- La2Au4GeSi3 [#115]: r2SCAN interband contribution to ε_2 at 3 eV 14, interband contribution to ε_2 at 5 eV 7.1
- La3Si6N11 [P4bm]: r2SCAN phonon frequency ω of the mode with the highest Raman intensity 174 cm^-1, strongest Raman peak area as % of total spectral area 21, Raman efficiency of the strongest peak 93 ×10⁻⁹ per cm per sr, sum of the scattering efficiencies of all Raman lines 430 ×10⁻⁹ per cm per sr, average electronic permittivity ε_el 5.12